Computed values

With r²SCAN+D4, we obtain for α-GaGeTe a magnetic moment per formula unit of 0.00 μB. Calculations on FeSO4 (space group I-4) with r²SCAN+U yield a magnetic moment per formula unit of 0.00 μB. Calculations on FeMoSe4Cl (space group P4/nmm) with HSE06 hybrid DFT yield a magnetic moment per formula unit of 0.00 μB. With HSE06 hybrid DFT, we obtain for Ca3Sb2 (space group Ia-3, no. 206) a magnetic moment per formula unit of 0.00 μB. Calculations on Au2CuAl (space group Fm-3m, no. 225) with r2SCAN meta-GGA yield a magnetic moment per formula unit of 0.00 μB. Calculations on Cs6PtTe2 (space group Immm, no. 71) with DFT (PBE) yield a magnetic moment per formula unit of 0.00 μB. With WC, we obtain for LuCo4Au (space group F-43m, no. 216) a magnetic moment per formula unit of 5.62 μB. Calculations on mullite-type YMn2O5 with r²SCAN+U yield a magnetic moment per formula unit of 0.00 μB. Calculations on MnIr8 (space group I4/mmm, no. 139) with TPSS yield a magnetic moment per formula unit of 1.36 μB. With PBE+U, we obtain for Gd3PtGe2 (space group Pnma, no. 62) (remark: another spin order may be lower) a magnetic moment per formula unit of 22.21 μB. With HSE06 hybrid DFT, we obtain for KMn2Cl7 (space group Cmmm, no. 65) (remark: not the ground state) a magnetic moment per formula unit of 8.0 μB. Calculations on Ni2SiAs (space group P2_1/m, no. 11) with r2SCAN meta-GGA yield a magnetic moment per formula unit of 0.00 μB. With r2SCAN meta-GGA, we obtain for CaFeNiAs2 (space group I-4m2, no. 119) a magnetic moment per formula unit of 0.00 μB. With r2SCAN meta-GGA, we obtain for Li4Pa3S8 (space group C2, no. 5) a magnetic moment per formula unit of 0.00 μB. With r2SCAN meta-GGA, we obtain for NiV9O15 (space group P-1, no. 2) (remark: the magnetic order is undecided) a magnetic moment per formula unit of 15.0 μB. With r2SCAN meta-GGA, we obtain for MgTi3N (space group Pm-3m, no. 221) a magnetic moment per formula unit of 0.00 μB. Calculations on Nb5WOs2 (space group P-4m2) with r2SCAN meta-GGA yield a magnetic moment per formula unit of 0.00 μB. With r2SCAN meta-GGA, we obtain for spinel HgCr2S4 a magnetic moment per formula unit of 6.00 μB. With DFT (PBEsol), we obtain for CdCo2F6 (space group P-31m) (remark: other calculations of this phase find no net moment) a magnetic moment per formula unit of 6.00 μB. Calculations on Sr2GdCu2GaO7 (space group Ima2, no. 46) with r2SCAN meta-GGA yield a magnetic moment per formula unit of 0.00 μB. With DFT (PBEsol), we obtain for CoFe (space group P-6m2, no. 187) (remark: doubtful) a magnetic moment per formula unit of 0.26 μB. Calculations on ScMgRh2 (space group Fm-3m) with r2SCAN meta-GGA yield a magnetic moment per formula unit of 0.00 μB. Calculations on HfTa4Fe (space group C2/m, no. 12) with DFT (PBEsol) yield a magnetic moment per formula unit of 0.16 μB. With HSE06 hybrid DFT, we obtain for La3FeO6 (space group Cmc2_1, no. 36) (remark: the magnetic order is undecided) a magnetic moment per formula unit of 5.0 μB. Calculations on YNiCoO4 (space group Pnma, no. 62) with r²SCAN+U yield a magnetic moment per formula unit of 0.00 μB. Calculations on CeNiSn (space group Pnma) with DFT (PBEsol) (remark: the magnetic order is undecided) yield a magnetic moment per formula unit of 0.00 μB. Calculations on Ni5O6 (space group C2/m) with r²SCAN+U+rVV10 (remark: the magnetic order is undecided) yield a magnetic moment per formula unit of 2.00 μB. Calculations on LiSb(BO3)2 (space group P6_3/m, no. 176) with DFT (PBEsol) yield a magnetic moment per formula unit of 0.00 μB. With r2SCAN meta-GGA, we obtain for La2BeO4 (space group P2_1/c, no. 14) a magnetic moment per formula unit of 0.00 μB. With PBE+U, we obtain for BaCr2Nb2O9 (space group Cmc2_1, no. 36) (remark: another spin order may be lower) a magnetic moment per formula unit of 6.01 μB. Calculations on CuCdGeO4 (space group P2_1/c, no. 14) with HSE06 hybrid DFT (remark: the magnetic order is undecided) yield a magnetic moment per formula unit of 0.00 μB. Calculations on Mo2Ni3Pt3 (space group Immm) with r2SCAN meta-GGA yield a magnetic moment per formula unit of 1.08 μB.